DFT results

With PBEsol, we obtain for Mg2Rh (I4/mmm) a resistivity at 300 K of a square wire 8 nm wide of 18.2 μΩ cm.

With PBEsol, we obtain for L12 PaIr3 a resistivity at 300 K of a square wire 8 nm wide of 17.5 μΩ cm.

With PBEsol, we obtain for Zr2RuPd (Fm-3m) a resistivity at 300 K of a square wire 8 nm wide of 39.9 μΩ cm.

Calculations on RbCo2As2 (I4/mmm) with PBEsol yield a resistivity at 300 K of a square wire 8 nm wide of 31.2 μΩ cm.

With PBEsol, we obtain for WGeSi (P4/nmm) a resistivity at 300 K of a square wire 8 nm wide of 30.0 μΩ cm.

Calculations on LaY (P63/mmc) with PBEsol yield a resistivity at 300 K of a square wire 8 nm wide of 84.0 μΩ cm.